Calculated properties

We ran DFT (LDA) on GeSn₆C (Amm2, no. 38) and found that its unit cell volume is 431.5 Å³, its number of formula units Z is 2 and its volume per atom is 26.97 Å³.
When AlCu₂Ca (P6₃/mmc, no. 194) is calculated with DFT-r2SCAN, the unit cell volume is 153.7 Å³ and the number of formula units Z is 2.
We ran DFT-PBEsol on Ba4SiGeTe8 (Pm) and found that its unit cell volume is 506.3 Å³ and its number of formula units Z is 1.
When Ti₂ZrGeO₈ (Cm, no. 8) is calculated with DFT (LDA), the unit cell volume is 279.2 Å³ and the number of formula units Z is 2.
We ran r2SCAN+rVV10 on RaS·8H₂O (Amm2, no. 38) and found that its unit cell volume (52 atoms) is 431.1 Å³.
When IrMg₂H₃ (Cmc2₁, no. 36) is calculated with r2SCAN+rVV10, the unit cell volume (24 atoms) is 271.0 Å³.
We ran MACE-MPA-0+D3(BJ) (machine-learned potential) on double perovskite ReBa₂LiO₆ (Fm3̄m, no. 225) and found that its unit cell volume is 542.7 Å³, its number of atoms in the cell is 40 and its volume per atom is 13.57 Å³.
We ran r2SCAN+rVV10 on iron pyrite (ferrous disulfide) and found that its unit cell volume is 156.2 Å³, its number of atoms in the cell is 12 and its volume per atom is 13.02 Å³.
When Ba3TaO6 (C2/m) is calculated with DFT-r2SCAN, the unit cell volume (Z = 2) is 350.0 Å³.
We ran DFT-r2SCAN on VSr₂O₄F (C2/c, no. 15) and found that its unit cell volume (Z = 8) is 1052 Å³.
We ran revPBE on Sn₂CuPdNi₄ (R3̄m, no. 166) and found that its unit cell volume (hexagonal axes) is 341.9 Å³ and its number of atoms in the cell is 24.
We ran EAM (force field) on Au₄Ti (Pnma, no. 62) and found that its unit cell volume (Z = 4) is 349.1 Å³.
We ran rev-vdW-DF2 on Au₂SnCl₈ (P1̄, no. 2) and found that its unit cell volume is 278.6 Å³, its number of formula units Z is 1 and its volume per atom is 25.32 Å³.
We ran DFT-r2SCAN on AlTi₄N₂O (Amm2, no. 38) and found that its unit cell volume (16 atoms) is 182.6 Å³.
We ran r2SCAN+rVV10 on LiSbSe₂ (C2/c, no. 15) and found that its unit cell volume is 376.6 Å³ and its number of formula units Z is 4.
We ran DFT (LDA) on CsNa2Bi (Fm-3m) and found that its unit cell volume (16 atoms) is 508.1 Å³.
When C22H12S4 (P-1) is calculated with DFT (LDA) (remark: doubtful: the cell isn't fully relaxed), the unit cell volume is 763.0 Å³ and the number of atoms in the cell is 76.
We ran PET-OMat-S (machine-learned potential) on Bi₂LuO₄Cl (P4/mmm, no. 123) and found that its unit cell volume is 134.4 Å³, its number of atoms in the cell is 8 and its volume per atom is 16.80 Å³.
We ran DFT-r2SCAN on Al₇Sc₂NaC₇ (P6̄m2, no. 187) and found that its unit cell volume is 205.2 Å³ and its number of formula units Z is 1.
When Au₂VNb₃ (Pm, no. 6) is calculated with DFT-PBEsol, the unit cell volume is 98.74 Å³, the number of atoms in the cell is 6 and the volume per atom is 16.46 Å³.
When Cd₈S₅Se₃ (P3m1, no. 156) is calculated with DFT-PBE, the unit cell volume is 439.3 Å³ and the number of formula units Z is 1.
When KRbSb₂S₄ (C2, no. 5) is calculated with MACE-MPA-0 (machine-learned potential), the unit cell volume is 530.8 Å³ and the number of formula units Z is 2.
We ran DFT-r2SCAN on Cu2MgZrO4 (Pbcm) and found that its unit cell volume (Z = 4) is 401.6 Å³ and its volume per atom is 12.55 Å³.
When B1 yttrium monoarsenide is calculated with DFT-r2SCAN, the unit cell volume is 197.6 Å³ and the number of atoms in the cell is 8.